orthorhombic MgZn2CrN4 [Pmn2_1, orthorhombic]
functional: r2SCAN
vibrational entropy (50 K): 7.2 J/(mol K)
vibrational entropy (100 K): 32.0 J/(mol K)
vibrational entropy (200 K): 88.8 J/(mol K)
vibrational entropy (298 K): 139.2 J/(mol K)
vibrational entropy (600 K): 255.2 J/(mol K)
vibrational entropy (1000 K): 350.4 J/(mol K)

orthorhombic IrF4 [Fdd2, orthorhombic]
functional: r2SCAN
vibrational entropy (50 K): 12.5 J/(mol K)
vibrational entropy (100 K): 36.5 J/(mol K)
vibrational entropy (200 K): 82.5 J/(mol K)
vibrational entropy (298 K): 119.0 J/(mol K)
vibrational entropy (600 K): 196.0 J/(mol K)
vibrational entropy (1000 K): 257.0 J/(mol K)

AgIn5S8 [F-43m]
functional: r2SCAN
vibrational entropy (50 K): 63 J/(mol K)
vibrational entropy (100 K): 165 J/(mol K)
vibrational entropy (200 K): 340 J/(mol K)
vibrational entropy (298 K): 465 J/(mol K)
vibrational entropy (600 K): 697 J/(mol K)
vibrational entropy (1000 K): 874 J/(mol K)

Sr4Ru4O11 [P1]
functional: r2SCAN
vibrational entropy (50 K): 32 J/(mol K)
vibrational entropy (100 K): 122 J/(mol K)
vibrational entropy (200 K): 302 J/(mol K)
vibrational entropy (298 K): 446 J/(mol K)
vibrational entropy (600 K): 745 J/(mol K)
vibrational entropy (1000 K): 978 J/(mol K)

rhombohedral Cu3Cr8SnS16 [R3m, rhombohedral]
functional: r2SCAN
vibrational entropy (50 K): 42 J/(mol K)
vibrational entropy (100 K): 174 J/(mol K)
vibrational entropy (200 K): 470 J/(mol K)
vibrational entropy (298 K): 703 J/(mol K)
vibrational entropy (600 K): 1162 J/(mol K)
vibrational entropy (1000 K): 1509 J/(mol K)

Mg4W2O9 [C2/c]
functional: r2SCAN+U
vibrational entropy (50 K): 12 J/(mol K)
vibrational entropy (100 K): 50 J/(mol K)
vibrational entropy (200 K): 153 J/(mol K)
vibrational entropy (298 K): 252 J/(mol K)
vibrational entropy (600 K): 472 J/(mol K)
vibrational entropy (1000 K): 654 J/(mol K)

clinoenstatite-type MgGeO3
functional: r2SCAN
vibrational entropy (50 K): 2.5 J/(mol K)
vibrational entropy (100 K): 14.0 J/(mol K)
vibrational entropy (200 K): 47.0 J/(mol K)
vibrational entropy (298 K): 78.0 J/(mol K)
vibrational entropy (600 K): 149.5 J/(mol K)
vibrational entropy (1000 K): 209.5 J/(mol K)
expt.: MgGeO3 (phase not stated): standard entropy = 70.5 J/(mol K) (298 K)

cubic Cu6SnO8 [Fm-3m, cubic]
functional: r2SCAN
vibrational entropy (50 K): 18 J/(mol K)
vibrational entropy (100 K): 69 J/(mol K)
vibrational entropy (200 K): 186 J/(mol K)
vibrational entropy (298 K): 290 J/(mol K)
vibrational entropy (600 K): 516 J/(mol K)
vibrational entropy (1000 K): 698 J/(mol K)

monoclinic CrZrO4 [P2/c, monoclinic]
functional: r2SCAN+U
vibrational entropy (50 K): 3.0 J/(mol K)
vibrational entropy (100 K): 16.2 J/(mol K)
vibrational entropy (200 K): 55.8 J/(mol K)
vibrational entropy (298 K): 94.2 J/(mol K)
vibrational entropy (600 K): 182.4 J/(mol K)
vibrational entropy (1000 K): 254.4 J/(mol K)

triclinic C2H14CuF8N2O4V2 [P-1, triclinic]
functional: r2SCAN+U+rVV10
vibrational entropy (50 K): 36 J/(mol K)
vibrational entropy (100 K): 125 J/(mol K)
vibrational entropy (200 K): 304 J/(mol K)
vibrational entropy (298 K): 455 J/(mol K)
vibrational entropy (600 K): 802 J/(mol K)
vibrational entropy (1000 K): 1115 J/(mol K)

La6IrO12 [R-3]
functional: r2SCAN
vibrational entropy (50 K): 38 J/(mol K)
vibrational entropy (100 K): 127 J/(mol K)
vibrational entropy (200 K): 310 J/(mol K)
vibrational entropy (298 K): 456 J/(mol K)
vibrational entropy (600 K): 756 J/(mol K)
vibrational entropy (1000 K): 992 J/(mol K)

orthorhombic Sc3GaO6 [Cmc2_1, orthorhombic]
functional: r2SCAN
vibrational entropy (50 K): 6 J/(mol K)
vibrational entropy (100 K): 30 J/(mol K)
vibrational entropy (200 K): 100 J/(mol K)
vibrational entropy (298 K): 167 J/(mol K)
vibrational entropy (600 K): 315 J/(mol K)
vibrational entropy (1000 K): 436 J/(mol K)

double perovskite Ba2LuRuO6
functional: r2SCAN
vibrational entropy (50 K): 20 J/(mol K)
vibrational entropy (100 K): 72 J/(mol K)
vibrational entropy (200 K): 169 J/(mol K)
vibrational entropy (298 K): 245 J/(mol K)
vibrational entropy (600 K): 401 J/(mol K)
vibrational entropy (1000 K): 525 J/(mol K)

tetragonal Ba2ZrSe2S2 [I4/mmm, tetragonal]
functional: r2SCAN+rVV10
vibrational entropy (50 K): 47.6 J/(mol K)
vibrational entropy (100 K): 119.0 J/(mol K)
vibrational entropy (200 K): 218.4 J/(mol K)
vibrational entropy (298 K): 282.8 J/(mol K)
vibrational entropy (600 K): 401.8 J/(mol K)
vibrational entropy (1000 K): 490.0 J/(mol K)

orthorhombic Rb2Th2S5 [Cmce, orthorhombic]
functional: r2SCAN+rVV10
vibrational entropy (50 K): 46.8 J/(mol K)
vibrational entropy (100 K): 126.0 J/(mol K)
vibrational entropy (200 K): 247.5 J/(mol K)
vibrational entropy (298 K): 329.4 J/(mol K)
vibrational entropy (600 K): 481.5 J/(mol K)
vibrational entropy (1000 K): 594.9 J/(mol K)

CaScRuO6 [P-31c]
functional: r2SCAN
vibrational entropy (50 K): 12.6 J/(mol K)
vibrational entropy (100 K): 44.1 J/(mol K)
vibrational entropy (200 K): 115.2 J/(mol K)
vibrational entropy (298 K): 177.3 J/(mol K)
vibrational entropy (600 K): 313.2 J/(mol K)
vibrational entropy (1000 K): 423.0 J/(mol K)

apatite-type Sr5V3O12Br
functional: r2SCAN
vibrational entropy (50 K): 57 J/(mol K)
vibrational entropy (100 K): 172 J/(mol K)
vibrational entropy (200 K): 374 J/(mol K)
vibrational entropy (298 K): 525 J/(mol K)
vibrational entropy (600 K): 840 J/(mol K)
vibrational entropy (1000 K): 1094 J/(mol K)

Na3Li3Cr2F12 garnet
functional: r2SCAN+U
vibrational entropy (50 K): 26 J/(mol K)
vibrational entropy (100 K): 110 J/(mol K)
vibrational entropy (200 K): 288 J/(mol K)
vibrational entropy (298 K): 438 J/(mol K)
vibrational entropy (600 K): 748 J/(mol K)
vibrational entropy (1000 K): 994 J/(mol K)

cubic Ca4Mg4Fe3H22 [P-43m, cubic]
functional: r2SCAN
vibrational entropy (50 K): 20 J/(mol K)
vibrational entropy (100 K): 89 J/(mol K)
vibrational entropy (200 K): 241 J/(mol K)
vibrational entropy (298 K): 373 J/(mol K)
vibrational entropy (600 K): 713 J/(mol K)
vibrational entropy (1000 K): 1046 J/(mol K)

monoclinic GeIrTe [P2_1/c, monoclinic]
functional: r2SCAN
vibrational entropy (50 K): 7.8 J/(mol K)
vibrational entropy (100 K): 30.6 J/(mol K)
vibrational entropy (200 K): 70.8 J/(mol K)
vibrational entropy (298 K): 98.1 J/(mol K)
vibrational entropy (600 K): 148.8 J/(mol K)
vibrational entropy (1000 K): 186.6 J/(mol K)

NaC4N3 [P-1]
functional: r2SCAN
vibrational entropy (50 K): 19.2 J/(mol K)
vibrational entropy (100 K): 56.0 J/(mol K)
vibrational entropy (200 K): 117.6 J/(mol K)
vibrational entropy (298 K): 165.6 J/(mol K)
vibrational entropy (600 K): 267.2 J/(mol K)
vibrational entropy (1000 K): 353.6 J/(mol K)

cubic Na3Bi
functional: r2SCAN+rVV10
vibrational entropy (50 K): 35.2 J/(mol K)
vibrational entropy (100 K): 80.0 J/(mol K)
vibrational entropy (200 K): 140.4 J/(mol K)
vibrational entropy (298 K): 178.4 J/(mol K)
vibrational entropy (600 K): 247.2 J/(mol K)
vibrational entropy (1000 K): 298.0 J/(mol K)
expt.: Na3Bi (P63/mmc): standard entropy = 160 J/(mol K) (298 K)

trigonal Mg2In2Se5 [P-3m1, trigonal]
functional: r2SCAN+rVV10
vibrational entropy (50 K): 50.4 J/(mol K)
vibrational entropy (100 K): 131.4 J/(mol K)
vibrational entropy (200 K): 255.6 J/(mol K)
vibrational entropy (298 K): 338.4 J/(mol K)
vibrational entropy (600 K): 490.5 J/(mol K)
vibrational entropy (1000 K): 604.8 J/(mol K)

RbTmS2 [R-3m]
functional: r2SCAN+rVV10
vibrational entropy (50 K): 18.0 J/(mol K)
vibrational entropy (100 K): 51.6 J/(mol K)
vibrational entropy (200 K): 105.2 J/(mol K)
vibrational entropy (298 K): 141.2 J/(mol K)
vibrational entropy (600 K): 208.8 J/(mol K)
vibrational entropy (1000 K): 259.2 J/(mol K)